First-principles data

melt-quenched amorphous Al-Zr-Ta-O (cation ratio Al:Zr:Ta = 82:13:5) by r²SCAN+rVV10 (remark: a learned potential made the glass) → vibrational contribution to the entropy at 300 K 1.70 k_B per atom, zero-point vibrational energy 86.8 meV atom⁻¹
AgAu2Cu [Pmm2, orthorhombic] by r²SCAN → E_above_hull 58 meV atom⁻¹, crystal binding energy relative to isolated atoms 3.41 eV per atom, DOS at the Fermi level 0.26 per eV per atom, band-structure Sommerfeld coefficient γ_band 2.44 mJ/(mol K²), density ρ 14.58 g/cm^3, spin-orbit-corrected formation energy per atom -0.017 eV per atom
BeN4Si2Zn [Pc, monoclinic] by r²SCAN, harmonic → edge wavenumber ratio ν_high/ν_low for the first gap in the r2SCAN lattice vibration spectrum (1 in the absence of a gap) 1.18, phonon zero-point energy computed with the r2SCAN functional 103.9 meV atom⁻¹, vib. entropy (298 K, r2SCAN) 82.4 J/(mol K)
Ca2HfNbSb4 [P2/m] by PBEsol+DMFT → linear specific heat coefficient γ 14.216 mJ/(mol K²)
GaIrPdSc [I-4m2, tetragonal] by r²SCAN → E_above_hull 21 meV atom⁻¹, crystal binding energy relative to isolated atoms 5.39 eV per atom, DOS at the Fermi level 0.25 per eV per atom, band-structure Sommerfeld coefficient γ_band 2.40 mJ/(mol K²), density ρ 11.13 g/cm^3, spin-orbit-corrected formation energy per atom -0.854 eV per atom
ZrNi2Si2 [I4/mmm] by PBEsol+DMFT → linear specific heat coefficient γ 6.370 mJ/(mol K²)
Se2S [P1] by r²SCAN+rVV10 → lattice vibrational entropy at 50 K 27.3 J/(mol K), lattice vibrational entropy at 100 K 55.2 J/(mol K), lattice vibrational entropy at 200 K 94.8 J/(mol K), lattice vibrational entropy at 298 K 121.5 J/(mol K), lattice vibrational entropy at 600 K 171.9 J/(mol K), lattice vibrational entropy at 1000 K 209.4 J/(mol K)
GaInTe [P3m1, trigonal] by r²SCAN+rVV10 → E_above_hull 109 meV atom⁻¹, crystal binding energy relative to isolated atoms 2.91 eV per atom, DOS at the Fermi level 0.29 per eV per atom, band-structure Sommerfeld coefficient γ_band 2.07 mJ/(mol K²), density ρ 6.45 g/cm^3, spin-orbit-corrected formation energy per atom -0.178 eV per atom
Ni3Cu2Si2 [R-3m] by r²SCAN → E_above_hull 67 meV atom⁻¹, crystal binding energy relative to isolated atoms 4.74 eV per atom, DOS at the Fermi level 0.34 per eV per atom, band-structure Sommerfeld coefficient γ_band 5.67 mJ/(mol K²), density ρ 7.48 g/cm^3
AuPTe2Y4 [P2/m, monoclinic] by r²SCAN+rVV10 → E_above_hull 73 meV atom⁻¹, crystal binding energy relative to isolated atoms 5.20 eV per atom, DOS at the Fermi level 0.60 per eV per atom, band-structure Sommerfeld coefficient γ_band 11.20 mJ/(mol K²), density ρ 6.53 g/cm^3, spin-orbit-corrected formation energy per atom -1.498 eV per atom
B2Mo5P [I4/mcm, tetragonal] by r²SCAN → E_above_hull 0.0 meV atom⁻¹, crystal binding energy relative to isolated atoms 5.93 eV per atom, DOS at the Fermi level 0.61 per eV per atom, band-structure Sommerfeld coefficient γ_band 11.44 mJ/(mol K²), density ρ 8.94 g/cm^3
pentlandite-type Co8RhS8 by r²SCAN → E_above_hull 12 meV atom⁻¹, crystal binding energy relative to isolated atoms 4.41 eV per atom, DOS at the Fermi level 0.27 per eV per atom, band-structure Sommerfeld coefficient γ_band 10.9 mJ/(mol K²), density ρ 5.81 g/cm^3